{"formula": "Ga3Rb (Ga3Rb type, I-4m2, Z = 6)", "source": "lab-measured", "cell volume V": "598.2 Å³, or 24.92 Å³ per atom"}